Compound, Space group, Method, Result
V2Ni4Pt3, No. 12, r2SCAN meta-GGA, interband ε_2 averaged over 800–2500 nm 63
In3SnBi, No. 12, r²SCAN+rVV10, number of 5p electrons per tin atom in filled states 2.4; barycentre of the filled part of the Sn 5p band referenced to the Fermi energy -2.93 eV; number of 6s electrons per bismuth atom in filled states 1.8; barycentre of the filled part of the Bi 6s band referenced to the Fermi energy -10.76 eV; number of 6p electrons per bismuth atom in filled states 3.1; barycentre of the filled part of the Bi 6p band referenced to the Fermi energy -2.75 eV
InSb3, Amm2, r²SCAN+rVV10, CIELAB lightness L* 87; a* 0.00; CIELAB b* -1; chroma C* 1
YCu6Al6, Immm, r2SCAN meta-GGA, dip position in the reflection spectrum 470 nm; reflectance at the dip minimum 54 %